DFT results

Within DFT (r2SCAN), Sc2Au17 (space group R-3m, #166) is found to have an average Bader volume per Sc atom of 13.7 Å^3 and an average Bader volume per Au atom of 20.1 Å^3.

Within r2SCAN+rVV10, RbKPaCl6 (space group P-31c, #163) is found to have an average Bader volume per Rb atom of 28.8 Å^3, an average Bader volume per K atom of 21.8 Å^3, an average Bader volume per Pa atom of 19.6 Å^3 and an average Bader volume per Cl atom of 37.1 Å^3.